compound & symmetry & method & energy above the convex hull [meV atom⁻¹] & E$_{coh}$ [eV per atom] & theoretical density [g/cm3] & E$_{form}$ (SOC) [eV per atom] \\
\hline
Ba$_4$Co$_2$Se$_4$I$_5$ & I4/m, tetragonal & r2SCAN+rVV10 & 10 & 4.08 & 5.31 & -1.609 \\